First-principles data

Formula	Symmetry	Method	Result
Mg3RhPt2	#123	DFT (r2SCAN)	energy above hull 25 meV/atom; cohesive energy 4.43 eV/atom; states at Fermi level 0.26 per eV per atom; unenhanced Sommerfeld coefficient 3.72 mJ/(mol K²); density 10.36 g/cm³; formation energy with spin-orbit coupling -0.746 eV/atom
Ca3Pd3Ge	#63	DFT (r2SCAN)	energy above hull 55 meV/atom; cohesive energy 3.93 eV/atom; states at Fermi level 0.57 per eV per atom; unenhanced Sommerfeld coefficient 9.38 mJ/(mol K²); density 5.50 g/cm³